DFT results

* Li2SiTe3 (Imm2): PBEsol cell volume V 345.5 Å³, number of formula units Z 2, volume per atom 28.79 Å³
* HfSnWGeO8 (Imm2): vdW-DF-cx cell volume 294.5 Å³, number of formula units Z 2
* Nd₅Te₇ (C2/m): r2SCAN+rVV10 cell volume (24 atoms) 829.9 Å³
* HfScGe₂ (Amm2): r2SCAN unit cell volume 148.2 Å³, number of formula units Z 2, volume per atom 18.53 Å³